Crystal	Space group	System	Functional	Remark	Result
Na3YbBr6	C2, no. 5	-	r2SCAN+rVV10	-	5d orbital population per Yb atom (occupied states) 1.9; 4f orbital population per Yb atom (occupied states) 13.2; VBM-referenced center of mass of the occupied Yb 4f partial DOS -1.52 eV; 4p orbital population per Br atom (occupied states) 5.5; VBM-referenced center of mass of the occupied Br 4p partial DOS -1.08 eV
TiRu(100)/SrSi6N8(100)	-	-	r2SCAN+rVV10	-	minimum distance across the interface d_min 1.91 Å; interface dipole -0.73 eV
lapieite (CuNiSbS3)	-	interstitial Sb (Sb_i)	r2SCAN with HSE06 band edges	further charges may be stable	no. of unpaired e⁻ (charge +3) 0.00; no. of unpaired e⁻ (charge +1) 0.00; no. of unpaired e⁻ (charge 0) 1
TiNb5C4	C2/m	(20-1) surface, ending in 1.5 Nb (out of 2 Nb) over 2 C	r²SCAN	-	electron work function 3.5 eV